Computed values

r²SCAN + SOC run on Cd2SnSiAs4 [I-4] (remark: The undoped crystal's own electrons and holes change the coefficient by 10 μV/K or more up to 10¹⁸ per cm³ at 600 K and up to 10¹⁹ at 900 K, and the second set's often at heavier doping and lower temperature too. Those values hang on the gap, and on giving electrons and holes the same relaxation time. r2SCAN usually makes a gap too narrow. HSE06 gives these bands a gap of 0.89 eV) finished: undoped conductivity over relaxation time (a, 300 K) = 3.2e-05 ×10¹⁸ per Ω m s, undoped conductivity over relaxation time (a, 600 K) = 0.019 ×10¹⁸ per Ω m s, undoped conductivity over relaxation time (a, 900 K) = 0.20 ×10¹⁸ per Ω m s, undoped conductivity over relaxation time (c, 300 K) = 3.4e-05 ×10¹⁸ per Ω m s, undoped conductivity over relaxation time (c, 600 K) = 0.019 ×10¹⁸ per Ω m s, undoped conductivity over relaxation time (c, 900 K) = 0.20 ×10¹⁸ per Ω m s
r²SCAN + SOC run on Mg₂PtSi [P6₃/mmc] (remark: The undoped crystal's own electrons and holes change the coefficient by 10 μV/K or more up to 10²¹ per cm³ at 300 K, up to 10²¹ at 600 K and up to 10²¹ at 900 K, and the second set's often at heavier doping and lower temperature too. Those values hang on the overlap, and on giving electrons and holes the same relaxation time) finished: undoped conductivity over relaxation time (300 K) = 380 ×10¹⁸ per Ω m s, undoped conductivity over relaxation time (600 K) = 380 ×10¹⁸ per Ω m s, undoped conductivity over relaxation time (900 K) = 380 ×10¹⁸ per Ω m s
r²SCAN + SOC run on rock-salt tin telluride [Fm-3m] (remark: The undoped crystal's own electrons and holes change the coefficient by 10 μV/K or more up to 10¹⁸ per cm³ at 300 K, up to 10¹⁹ at 600 K and up to 10²⁰ at 900 K, and the second set's often at heavier doping and lower temperature too. Those values hang on the gap, and on giving electrons and holes the same relaxation time. r2SCAN usually makes a gap too narrow. HSE06 gives these bands a gap of 0.06 eV) finished: undoped conductivity over relaxation time (300 K) = 0.28 ×10¹⁸ per Ω m s, undoped conductivity over relaxation time (600 K) = 3.0 ×10¹⁸ per Ω m s, undoped conductivity over relaxation time (900 K) = 9.5 ×10¹⁸ per Ω m s
HSE06 + SOC run on SrYAuTe₃ [P2₁/m] finished: undoped conductivity over relaxation time (600 K) = 0.0015 ×10¹⁸ per Ω m s, undoped conductivity over relaxation time (900 K) = 0.036 ×10¹⁸ per Ω m s
HSE06 + SOC run on BaAgAuGeSe₄ [C2] finished: undoped conductivity over relaxation time (600 K) = 0.0010 ×10¹⁸ per Ω m s, undoped conductivity over relaxation time (900 K) = 0.026 ×10¹⁸ per Ω m s
r²SCAN + SOC run on LaZnSn [P6₃/mmc] (remark: The undoped crystal's own electrons and holes change the coefficient by 10 μV/K or more up to 10²⁰ per cm³ at 300 K, up to 10²¹ at 600 K and up to 10²¹ at 900 K, and the second set's often at heavier doping and lower temperature too. Those values, of which some even have their sign reversed, hang on the overlap, and on giving electrons and holes the same relaxation time. r2SCAN can close a real gap. HSE06 gives these bands no gap) finished: undoped conductivity over relaxation time (a, 300 K) = 60 ×10¹⁸ per Ω m s, undoped conductivity over relaxation time (a, 600 K) = 61 ×10¹⁸ per Ω m s, undoped conductivity over relaxation time (a, 900 K) = 63 ×10¹⁸ per Ω m s, undoped conductivity over relaxation time (c, 300 K) = 32 ×10¹⁸ per Ω m s, undoped conductivity over relaxation time (c, 600 K) = 32 ×10¹⁸ per Ω m s, undoped conductivity over relaxation time (c, 900 K) = 32 ×10¹⁸ per Ω m s
r²SCAN + SOC run on Hg3Se2S [Cc] (remark: The undoped crystal's own electrons and holes change the coefficient by 10 μV/K or more up to 10¹⁹ per cm³ at 300 K, up to 10²⁰ at 600 K and up to 10²⁰ at 900 K, and the second set's often at heavier doping and lower temperature too. Those values, of which some even have their sign reversed, hang on the gap, and on giving electrons and holes the same relaxation time. r2SCAN can close a real gap. HSE06 gives these bands no gap) finished: undoped conductivity over relaxation time (300 K) = 0.88 ×10¹⁸ per Ω m s, undoped conductivity over relaxation time (600 K) = 2.3 ×10¹⁸ per Ω m s, undoped conductivity over relaxation time (900 K) = 4.1 ×10¹⁸ per Ω m s
HSE06 run on trigonal terbium trihydride finished: undoped conductivity over relaxation time (a, 300 K) = 0.0049 ×10¹⁸ per Ω m s, undoped conductivity over relaxation time (a, 600 K) = 0.18 ×10¹⁸ per Ω m s, undoped conductivity over relaxation time (a, 900 K) = 0.75 ×10¹⁸ per Ω m s, undoped conductivity over relaxation time (c, 300 K) = 0.0051 ×10¹⁸ per Ω m s, undoped conductivity over relaxation time (c, 600 K) = 0.18 ×10¹⁸ per Ω m s, undoped conductivity over relaxation time (c, 900 K) = 0.76 ×10¹⁸ per Ω m s